## Ti2VRh5 in Pbam, no. 55
DFT (r2SCAN) results
ωp: 2.92 eV
vF,rms: 2.97 ×10⁵ m/s
resistivity–mean free path product (ρλ): 18.5 ×10⁻¹⁶ Ω m²
lowest Drude plasma frequency: 2.76 eV
ħω_p (max): 3.17 eV
electrical resistivity times electron mean free path (ρ·λ) for transport along the best axis: 16.2 ×10⁻¹⁶ Ω m²

## LaCo3SiB in P6/mmm, no. 191
DFT (r2SCAN) results
ωp: 2.21 eV
vF,rms: 2.69 ×10⁵ m/s
resistivity–mean free path product (ρλ): 30.8 ×10⁻¹⁶ Ω m²
lowest Drude plasma frequency: 2.09 eV
ħω_p (max): 2.26 eV
electrical resistivity times electron mean free path (ρ·λ) for transport along the best axis: 29.5 ×10⁻¹⁶ Ω m²